Calculated properties

With phonons alone in PBEsol, at 300 K, we obtain for eta2-CuAl in C2/m an electron mean free path at room temperature of 26.8 nm.